[r2SCAN+U] Pu2O2S (P-3m1) (remark: without LO-TO splitting): maximum zone-center phonon frequency (no LO-TO splitting) = 414 cm-1
[DFT-r2SCAN] Fe₃TiC (Pm3̄m, No. 221): interband ε_2 at 0.5 eV = 20, interband ε_2 at 0.75 eV = 21, interband ε_2 at 1 eV = 21, interband ε_2 at 1.25 eV = 24, interband ε_2 at 1.5 eV = 28, interband ε_2 at 2 eV = 24
[DFT-HSE06] BaNb2O6 (C2221), Nb 3d5/2 core level: core-level binding energy referenced to the VBM = 202.85 eV
[r2SCAN with HSE06 band edges] Ag₃LaP₂S₈ (C2/c, No. 15), Cl atom occupying a S lattice site, 8f site at (0.14, 0.25, 0.31) (remark: further charges may be stable): ZPL (e⁻ capture at q = +1) = 1.54 eV, reorganisation energy λ for electron capture by a centre of charge +1 = 1.10 eV, average phonon energy for electron capture in charge state +1 = 22 meV, S (Huang–Rhys, lower bound) for e⁻ capture at q = +1 = 49.7, classical barrier height E_b for radiationless electron capture at defect charge +1 = 0.04 eV
[DFT-r2SCAN] Ga₂Nd (P6/mmm, No. 191) (remark: metallic, and in good metals electrons carry most of the heat): ratio of bulk to shear moduli (K/G) = 1.25, compressional wave velocity = 4.80 km/s, transverse wave speed c_T = 2.98 km/s, Debye sound velocity v_D = 3.29 km/s, T_Debye = 347 K, glass limit of κ_lat = 0.75 W m⁻¹ K⁻¹
[DFT-HSE06] PdSeO4 (C2/c): calculated band gap E_g = 3.38 eV
[DFT-r2SCAN] TiNb3Ge2C2 (P3m1): C11 = 261 GPa, C12 = 155 GPa, C13 = 151 GPa, C33 = 290 GPa, C44 = 155 GPa, C14 = 3.0 GPa
[r2SCAN+rVV10] C9H12N2O4 (P21): minimum hydrogen–oxygen bond distance d_min = 0.98 Å, minimum hydrogen–nitrogen bond distance d_min = 1.02 Å, minimum carbon–hydrogen bond distance d_min = 1.08 Å, minimum oxygen–nitrogen bond distance d_min = 1.23 Å, shortest C–C distance = 1.38 Å
[r2SCAN+SOC] Fe₃TiHf₂ (P4/mmm, No. 123): orbital magnetic moment of titanium with spins along c = -0.005 μB
[r2SCAN+U] CrMnF₄ (100) surface (P2₁/c, No. 14), F termination above Cr and, on the other side, F termination above Mn: averaged surface energy E_surf = 0.57 J m-2, unoccupied surface-state position below the conduction band edge = 0.72 eV, directionally averaged mean tensile surface stress f = 2.2 N/m
[DFT-r2SCAN] Ru₅VTa₄ (P4/mmm, No. 123): B_0 = 261 GPa
[DFT-r2SCAN] Zn₂Rb₂Cs₄O₅ (Cm, No. 8): minimum zinc–oxygen bond distance d_min = 1.88 Å, minimum rubidium–oxygen bond distance d_min = 2.82 Å, minimum cesium–oxygen bond distance d_min = 2.85 Å
[DFT-r2SCAN] AuBiGd₂O₆ (P1̄, No. 2): splitting between the top valence band and the next same-spin band = 0.11 eV
[AFQMC on cohesion (with the RPA's size correction)] thortveitite-type Cd₂As₂O₇ (C2/m, No. 12): auxiliary-field QMC cohesive energy E_coh = 3.98 eV per atom, ratio of the correlation contribution to the total cohesive energy = 50 %
[DFT-r2SCAN] ordered PbS₀.₂₅Se₀.₅Te₀.₂₅ (Fmmm, No. 69): median of the energy distribution of optical transitions = 2.735 eV, relative energy E_rel (reference: I4̄m2 ordering) = -7.513 meV per atom
[r2SCAN+rVV10] stibnite Sb₂S₃, at a temperature of 300 K: κ_L along a in a single 100 nm grain = 0.39 W m⁻¹ K⁻¹, b-axis lattice thermal conductivity of a single 100 nm grain = 2.3 W m⁻¹ K⁻¹, phonon thermal conductivity in the c direction inside one 100 nm grain = 0.77 W m⁻¹ K⁻¹